First-principles data

C16H4F6P2Se2 (P-1); PET-OMAD-S+D3(BJ) (machine-learned potential) (remark: doubtful: it relaxed to a cell whose proportions differ from the given one's by over 8%); cell volume V 366.0 Å³; number of formula units Z 1; volume per atom 12.20 Å³
CuPd6Fe (P4/mmm); HSE06 hybrid DFT (remark: doubtful); cell volume V (8 atoms) 115.1 Å³
pyrite-type rhodium diselenide (Pa-3); DFT-LDA; cell volume V 210.5 Å³; number of formula units Z 4; volume per atom 17.54 Å³
CdLiAgSiS4 (I-4); Hartree-Fock; cell volume V (16 atoms) 376.8 Å³
Cu2Pt3B (Cmcm); r2SCAN+D4; cell volume V 299.0 Å³; number of atoms in the cell 24
NaK2SbS3 (Cc); r2SCAN meta-GGA; cell volume V 780.9 Å³; number of atoms in the cell 28
Hf3S4Se2 (P31m); rVV10; cell volume V 214.2 Å³; number of atoms in the cell 9
SrAg2Si2 (I4/mmm); PET-OMAD-S (machine-learned potential); cell volume V 195.3 Å³; number of formula units Z 2
InAlGaP3 (Cm); DFT (PBEsol); cell volume V (Z = 8) 1050 Å³; volume per atom 21.88 Å³
VMg2Se4F (Pm); r2SCAN+rVV10; cell volume V 1252 Å³; number of atoms in the cell 64
Au3Hf5 (P4/mmm); MACE-MPA-0 (machine-learned potential); cell volume V 161.2 Å³; number of atoms in the cell 8
Zr2CuAgF11 (Cmmm); r2SCAN meta-GGA; cell volume V (Z = 2) 455.4 Å³
HfMgN2 (Pnma); optB88-vdW; cell volume V (Z = 4) 212.2 Å³; volume per atom 13.26 Å³
HgRbF3 (Pm-3m); AM05; cell volume V 95.55 Å³; number of formula units Z 1
IrTiF5 (P-1); r2SCAN+U; cell volume V 807.0 Å³; number of atoms in the cell 56
Sr2Ti2SnO8 (C2/m); SevenNet-0 (machine-learned potential); cell volume V 372.0 Å³; number of atoms in the cell 26